- monoclinic Ga1 Sn3 Sr1 [No. 12]: DFT-r2SCAN plasma frequency ω_p 4.74 eV, Fermi-surface rms average of v_F 8.02 ×10⁵ m/s, ρλ 19.2 ×10⁻¹⁶ Ω m², ω_p,min 2.34 eV, largest intraband plasma frequency 6.69 eV, resistivity scaling figure of merit ρλ for the best axis 10.6 ×10⁻¹⁶ Ω m²
- tetragonal Ag1 Ba2 Ge3 Mg4 [No. 115]: DFT-r2SCAN plasma frequency ω_p 3.04 eV, Fermi-surface rms average of v_F 6.71 ×10⁵ m/s, ρλ 42.2 ×10⁻¹⁶ Ω m², ω_p,min 1.35 eV, largest intraband plasma frequency 3.60 eV, resistivity scaling figure of merit ρλ for the best axis 30.8 ×10⁻¹⁶ Ω m²
- Mo2Mn6P3 [Pmmn]: DFT-r2SCAN plasma frequency ω_p 1.43 eV, Fermi-surface rms average of v_F 1.29 ×10⁵ m/s, ρλ 34.3 ×10⁻¹⁶ Ω m², ω_p,min 1.16 eV, largest intraband plasma frequency 1.70 eV, resistivity scaling figure of merit ρλ for the best axis 26.7 ×10⁻¹⁶ Ω m²
- Sr2IrSnN [P4/mmm]: DFT-r2SCAN plasma frequency ω_p 4.44 eV, Fermi-surface rms average of v_F 5.24 ×10⁵ m/s, ρλ 15.4 ×10⁻¹⁶ Ω m², ω_p,min 4.08 eV, largest intraband plasma frequency 5.08 eV, resistivity scaling figure of merit ρλ for the best axis 13.8 ×10⁻¹⁶ Ω m²
- tetragonal Ag1 Cu1 Si2 Sr1 [No. 119]: DFT-r2SCAN plasma frequency ω_p 5.54 eV, Fermi-surface rms average of v_F 8.46 ×10⁵ m/s, ρλ 13.8 ×10⁻¹⁶ Ω m², ω_p,min 5.19 eV, largest intraband plasma frequency 6.19 eV, resistivity scaling figure of merit ρλ for the best axis 11.1 ×10⁻¹⁶ Ω m²
- tetragonal Nb1 Sn2 Ti5 [No. 139]: DFT-r2SCAN plasma frequency ω_p 2.06 eV, Fermi-surface rms average of v_F 1.97 ×10⁵ m/s, ρλ 25.2 ×10⁻¹⁶ Ω m², ω_p,min 1.99 eV, largest intraband plasma frequency 2.21 eV, resistivity scaling figure of merit ρλ for the best axis 21.7 ×10⁻¹⁶ Ω m²
- orthorhombic Hf2N (dihafnium nitride) [No. 58]: DFT-r2SCAN plasma frequency ω_p 3.96 eV, Fermi-surface rms average of v_F 4.95 ×10⁵ m/s, ρλ 15.9 ×10⁻¹⁶ Ω m², ω_p,min 3.29 eV, largest intraband plasma frequency 5.03 eV, resistivity scaling figure of merit ρλ for the best axis 9.85 ×10⁻¹⁶ Ω m²
- tetragonal Pd4 Ti5 V1 [No. 123]: DFT-r2SCAN plasma frequency ω_p 3.46 eV, Fermi-surface rms average of v_F 2.87 ×10⁵ m/s, ρλ 13.0 ×10⁻¹⁶ Ω m², ω_p,min 2.74 eV, largest intraband plasma frequency 3.76 eV, resistivity scaling figure of merit ρλ for the best axis 11.1 ×10⁻¹⁶ Ω m²